Simulation summary

crystal	symmetry	system	theory	result
Ti6O(0001)/RuAl(111) interface	-	-	r2SCAN+rVV10	work of separation per unit area 6.13 J/m^2; closest atomic contact across the interface 2.36 Å; ΔΦ (Ti6O relative to RuAl) 0.45 eV
Pd3Pt	P-6m2	Cu on the Pt site (Cu_Pt), 1/9 substitution	r2SCAN	energy of substitution -0.15 eV